Calculated properties

orthorhombic platinum sulfide (Pt₂S₅) (Pmmm) by r²SCAN+rVV10 => conventional cell volume 136.2 Å³, number of formula units Z 1, volume per atom 19.46 Å³
trigonal ordered Zr₀.₅Ti₀.₅S₂ (P3̄m1) by MACE-MPA-0+D3(BJ) (machine-learned potential) => volume of the unit cell 123.9 Å³, number of atoms in the cell 6, volume per atom 20.64 Å³
monoclinic Si₂CGe (Cm) by GFN1-xTB (tight binding) => cell volume V (16 atoms) 259.0 Å³
hexagonal CsAs₄N₃O₆ (P6/mmm) by PET-OMat-S (machine-learned potential) => volume of the unit cell (14 atoms) 268.7 Å³
trigonal LaInGeN₂O₂ (P3m1) by DFT (PBEsol) => conventional cell volume 112.1 Å³, number of formula units Z 1, volume per atom 16.01 Å³
monoclinic La₂Si₂O₇ (lanthanum disilicate) (P2₁/m) by r2SCAN meta-GGA => unit cell volume (Z = 2) 325.9 Å³, volume per atom 14.81 Å³
monoclinic RbLu(SO₄)₂ (P2/c) by r2SCAN meta-GGA => conventional cell volume (24 atoms) 337.4 Å³
K2EuNb5O15 (Pbam) by r2SCAN meta-GGA => cell volume (Z = 2) 618.7 Å³, volume per atom 13.45 Å³